Immm Sr2PdO3(001) on P-3m1 SnS2(0001) by r²SCAN+rVV10 -> work of separation 0.578 J/m2, minimum distance across the interface d_min 3.16 Å
CaBa2B6O12 (space group R-3, no. 148) by r²SCAN shifted to the HSE06 gap -> n(E ⊥ c) at 589 nm 1.69, real part of the refractive index for E ∥ c at 589 nm 1.60
Ga2CuAsS2 (space group I-4m2, no. 119), nitrogen on the sulfur site, defect formation energy minimized over growth conditions by r²SCAN with HSE06 band edges (remark: further charges may be stable) -> defect formation energy of the 0 charge state for EF at the valence band edge 2.29 eV, defect formation energy of the -1 charge state for EF at the valence band edge 2.85 eV
monoclinic HfO2, fluorine-sulfur pair (F(i)–S(O)) by HSE (remark: S_O–F_i(+3) can rearrange into a lower defect; S_O–F_i can rearrange into a lower defect; the host may rearrange around S_O–F_i(+3)) -> (3+/2+) triple donor level above the valence band 1.50 eV, (3+/2+) triple donor level below the conduction band 4.18 eV
MnCuAs (space group Pnma) by HSE -> computed smallest direct band-gap energy Eg,dir 0.64 eV
C12H10Cl2N2Zn (space group P-1, no. 2) by r²SCAN+rVV10 -> elastic stiffness constant C45 -2.0 GPa, elastic stiffness constant C46 0.5 GPa, elastic stiffness constant C56 -8.6 GPa
BaBiO5As (space group P-1, no. 2), at a temperature of 600 K by r²SCAN -> phonon frequency below which 50% of the heat is carried 36 cm^-1, phonon frequency below which 90% of the heat is carried 374 cm^-1
HfNiRu2B (hafnium nickel ruthenium boride) (space group P4/mmm, no. 123) by r²SCAN -> average Bader volume of Hf 12.7 Å³, average Bader volume of Ni 12.1 Å³, average Bader volume of Ru 16.8 Å³, average Bader volume of B 6.7 Å³
Pt-Cu-Al compound PtCu2Al (space group I-4m2, no. 119), lattice fixed to that of PtNi2Al by EAM (force field) -> minimum optical phonon frequency ω_min at the Γ point (imaginary modes negative) 128.8 cm^-1
ordered ZrI1.5Cl1.5 (space group P-62m, no. 189) by r²SCAN+rVV10 shifted to the HSE06 gap -> static index of refraction (electronic only) 2.75, electronic contribution to the dielectric constant 7.59, Δn (long-wavelength limit) 1.654, birefringence Δn at 589 nm 1.371, optical absorption edge at 1 μm⁻¹ (direct transitions only) 1.16 eV, computed onset energy in excess of the band gap Eg 0.28 eV
HfSnBi (space group P4/nmm) by r²SCAN+rVV10 -> ε1 at 633 nm 10, ε2 at 633 nm 20
Mg-Ag-In compound MgAg4In (space group C2/m, no. 12) by r²SCAN -> distance between nearest silver atoms 2.87 Å, distance between the nearest magnesium and silver atoms 2.88 Å, distance between the nearest silver and indium atoms 2.89 Å
K2LaNb6Cl18 (potassium lanthanum niobium chloride) (space group R-3, no. 148) by HSE -> computed smallest direct band-gap energy Eg,dir 0.94 eV
Co(0001)/monolayer ZrS3 junction by r²SCAN+rVV10 (remark: the sheet didn't stay whole) -> unrelaxed work of separation W_sep 2.38 J/m2, vertical distance between the monolayer and the surface 1.94 Å, WF of the contact 5.17 eV, vacuum level (VL) shift due to the added sheet -0.345 eV
SrPtSi3 (strontium platinum silicide) (space group I4mm, no. 107) by r²SCAN -> formation energy per atom -0.7 eV atom⁻¹
BaZn2Si2 (barium zinc silicide) (space group I4/mmm, no. 139) by r²SCAN -> Ba 5d partial density of states at the Fermi level per eV per Ba atom 0.15, Zn 3d partial density of states at the Fermi level per eV per Zn atom 0.007, Si 3p partial density of states at the Fermi level per eV per Si atom 0.21
CaBi2O5 (calcium bismuth oxide) (space group Cmcm, no. 63), holes by HSE06 + spin-orbit coupling -> S at carrier concentration 1e+19 cm⁻³ and T = 300 K -2 uV/K
thortveitite-type Yb2Si2O7, nitrogen on the oxygen site (site 1 of 3), 7.14% N-doped by r²SCAN -> a-axis length 6.832 Å, b lattice parameter 8.849 Å, lattice constant c 4.774 Å, ⟨dNN⟩ (dopant site, 2-fold coordination) 1.689 Å, lattice volume change on a per-atom basis 0.644 %
Zr3Nb3N4 (zirconium niobium nitride) (space group R32, no. 155) by HSE -> V/N 13 Å³/atom
Zr-V-Co compound Zr2VCo2 (space group Immm, no. 71) by r²SCAN -> bulk modulus B 165 GPa
Sr-Ca-Au-Zn compound SrCaAu2Zn (space group Imm2, no. 44), +2% axial strain in the [001] direction by AM05 -> mean density of states in a window of roughly ±0.2 eV centred on EF 0.484 states/eV per atom, strain energy 2.127 meV/atom, σ_uniaxial (tensile > 0) 1.110 GPa
Ba-Mg-Ag-Al compound BaMg2Ag4Al (space group R-3m, no. 166) by r²SCAN -> (ρλ)_max (worst transport axis) 21.1 ×10⁻¹⁶ Ω m²
Rb2SrNpO4 (space group P2/m) by r²SCAN+U -> formation energy per atom -2.7 eV atom⁻¹
YAg2Si2 (yttrium silver silicide) (space group I4/mmm, no. 139) by GGA-PBEsol -> bulk modulus B 113 GPa
Hf-Mn-Zn compound HfMnZn4 (space group F-43m, no. 216) by r²SCAN -> imaginary part of the dielectric constant due to interband transitions at 0.5 eV 99, imaginary part of the dielectric constant due to interband transitions at 0.75 eV 77, imaginary part of the dielectric constant due to interband transitions at 1 eV 50, imaginary part of the dielectric constant due to interband transitions at 1.25 eV 33, imaginary part of the dielectric constant due to interband transitions at 1.5 eV 28, imaginary part of the dielectric constant due to interband transitions at 2 eV 19
tetragonal TiSrO3, missing oxygen atom, Wyckoff position 4a (0, 0, 0.25) by r²SCAN with HSE06 band edges (remark: further charges may be stable; By its imaginary polar vibration the perfect crystal would distort at 0 K, and these numbers are for the undistorted form) -> (2+/+) double donor level above the valence band 3.38 eV, (2+/+) double donor level below the conduction band 0.00 eV, (+/0) donor level above the valence band 3.38 eV, (+/0) donor level below the conduction band 0.00 eV
Sc6PtAs2 (space group P-62m) by r²SCAN -> CIE 1976 lightness 70, color coordinate a* 9, CIELAB b* 8, colour coordinate C* (CIELAB) 12
RaMn2P2 (space group I4/mmm), interstitial H by r²SCAN -> relaxation volume Ω_rel of an interstitial hydrogen atom 0.1 Å³, change in total magnetic moment of the cell on adding one H atom 0.00 μ_B
Fe-Pt-Sn compound FePt6Sn (space group P4/mmm, no. 123) by r²SCAN -> magnetization M 0.0 Bohr magnetons per atom
SiC (space group Pnnm) by HSE -> computed E_gap 1.2 eV; vs expt.: SiC (6H, P63mc): band gap 3.0 eV (298 K)
LaCuSn (space group P63/mmc) by r²SCAN (remark: metallic, and in good metals electrons carry most of the heat) -> κel at 300 K from the Wiedemann–Franz relation 22 W/(m K), Pugh's ratio B/G 1.64, vl 4.27 km s⁻¹, transverse elastic wave velocity vt 2.48 km s⁻¹, average speed of sound 2.75 km s⁻¹, Debye temperature (ΘD) 279 K, glass limit of κ_lat 0.60 W/(m K)
1T-TiSe2 by BEEF-vdW, Reuss's bound, as under hydrostatic pressure -> bulk modulus B 9 GPa